{"formula": "SrCu12", "sg": "I4/mmm", "xc": "DFT-r2SCAN", "electron occupation of the 3d subshell per copper atom": 9.8, "occupied Cu 3d band centre relative to EF [eV]": -2.98}
{"formula": "PtS2", "sg": "R-3m", "case": "P on S's site, in the growth that favours it most", "xc": "r²SCAN+rVV10 with HSE06 band edges", "ΔEf(q = +1) with the Fermi energy at the VBM [eV]": 1.24, "ΔEf(q = 0) with the Fermi energy at the VBM [eV]": 1.63, "ΔEf(q = -1) with the Fermi energy at the VBM [eV]": 2.66}
{"formula": "monoclinic ZnAl2I8", "sg": "C2/m, monoclinic", "xc": "r²SCAN+rVV10", "hull distance [meV atom⁻¹]": 27, "cohesive energy per atom [eV/atom]": 2.58, "calculated density [g/cm^3]": 4.44, "SOC-corrected formation energy [eV/atom]": -0.675}
{"formula": "monoclinic Sr2VWO6", "sg": "C2/m, monoclinic", "xc": "r²SCAN+U", "electric field gradient (EFG) Vzz at strontium nuclei [×10²¹ V/m²]": -1.90, "EFG asymmetry parameter η at the Sr site": 0.68, "modulus of the strontium nuclear quadrupole coupling e²Qq/h [MHz]": 14.0, "highest Sr NQR frequency [MHz]": 2.24, "electric field gradient (EFG) Vzz at vanadium nuclei [×10²¹ V/m²]": -5.95, "EFG asymmetry parameter η at the V site": 0.30}
{"formula": "monoclinic NaLiPbO3", "sg": "C2/m, monoclinic", "xc": "r²SCAN with spin–orbit coupling", "valence-band spin splitting [meV]": 0.00, "spin-splitting parameter α of the valence band [eV Å]": 0.00, "conduction-band spin splitting [meV]": 0.00, "k-linear conduction-band spin-splitting coefficient [eV Å]": 0.00}
{"formula": "orthorhombic lanthanum selenite (La2(SeO3)3)", "sg": "Pnma, orthorhombic", "xc": "DFT-r2SCAN", "elastic stiffness constant C11 [GPa]": 111, "elastic stiffness constant C12 [GPa]": 42.0, "elastic stiffness constant C13 [GPa]": 42.5, "elastic stiffness constant C22 [GPa]": 92.1, "elastic stiffness constant C23 [GPa]": 29.8, "elastic stiffness constant C33 [GPa]": 130}
{"formula": "monoclinic Ba2GaSn", "sg": "P2_1/m, monoclinic", "xc": "DFT-r2SCAN", "nearest-neighbour Ga–Sn distance [Å]": 2.86, "nearest-neighbour Ba–Ga distance [Å]": 3.53}
{"formula": "tetragonal Y2MgHfN", "sg": "P4/mmm, tetragonal", "xc": "DFT-r2SCAN", "electric field gradient (EFG) Vzz at hafnium nuclei [×10²¹ V/m²]": -60.5, "EFG asymmetry parameter η at the Hf site": 0.00, "modulus of the hafnium nuclear quadrupole coupling e²Qq/h [MHz]": 4929, "highest Hf NQR frequency [MHz]": 1056, "electric field gradient (EFG) Vzz at nitrogen nuclei [×10²¹ V/m²]": -2.26, "EFG asymmetry parameter η at the N site": 0.00}
{"formula": "tetragonal carbon disulfide (CS2)", "sg": "P4_2/mnm, tetragonal", "case": "at 3 GPa", "xc": "HSE06+D3", "relative volume variation [%]": -29.33}
{"formula": "melt-quenched amorphous HfSiO4", "case": "Ni_i defect", "xc": "DFT-HSE06", "remark": "this method missed its lab check; a learned potential made the glass; only 3 of 6 sites gave a value", "spread (1σ) across sites of the vertical defect level above Ev for charge +3 to +2 [eV]": 0.46}
{"formula": "hexagonal potassium hexafluorochromate(IV) (K2CrF6)", "sg": "P6_3mc, hexagonal", "xc": "DFT-HSE06", "theoretical Eg^dir [eV]": 3.36}
{"formula": "monoclinic HoIBr2", "sg": "C2/m, monoclinic", "xc": "r²SCAN+rVV10 shifted to the HSE06 gap", "zero-frequency electronic refractive index": 1.95, "high-frequency dielectric constant ε∞": 3.79, "refractive index at 589 nm": 2.00, "birefringence in the long-wavelength limit": 0.065, "589 nm birefringence": 0.079, "V-number": 22}
{"formula": "orthorhombic Cs4Mg3Br4Cl6", "sg": "Cmce, orthorhombic", "case": "temperature: 300", "xc": "Boltzmann equation in PET-MAD, on a structure that the potential relaxed and DFT didn't", "average κL at 300 K (MLIP, BTE) [W/mK]": 0.34, "lattice contribution to the thermal conductivity at 300 K, maximum over all directions (Boltzmann transport, machine-learnt potential) [W/mK]": 0.41, "phonon thermal conductivity κph in the direction where it is lowest, from the Boltzmann equation with an ML potential at 300 K [W/mK]": 0.26, "lattice thermal conductivity anisotropy ratio κ_max/κ_min at 300 K (BTE, machine-learned potential)": 1.54, "MLIP-BTE average κ_lat at 300 K with no isotope scattering [W/mK]": 0.35, "average phonon linewidth-to-frequency ratio at 300 K from the Boltzmann transport equation with a machine-learned interatomic potential [%]": 6.94}
{"formula": "NaAuUSe3", "sg": "Cmcm", "xc": "r²SCAN+rVV10", "electron DOS mass mde [mₑ]": 5.9, "CB effective density of states at 300 K [per cm³]": 3.6e+20, "ΔE to next CB (same spin) [eV]": 0.03, "hole effective mass mp* [mₑ]": 2.3, "valence-band density-of-states effective mass [mₑ]": 2.8, "effective density of states at the valence band edge at 300 K [per cm³]": 1.1e+20}
{"formula": "tetragonal FeMoSbO6", "sg": "P4_2nm, tetragonal", "xc": "DFT-HSE06", "theoretical VBM–CBM gap [eV]": 1.3}
{"formula": "tetragonal NdTiGe", "sg": "P4/nmm, tetragonal", "xc": "DFT-r2SCAN", "N_5d(EF) of Nd in states/(eV·Nd atom)": 0.73, "N_3d(EF) of Ti in states/(eV·Ti atom)": 1.10, "N_4s(EF) of Ge in states/(eV·Ge atom)": 0.012, "N_4p(EF) of Ge in states/(eV·Ge atom)": 0.16}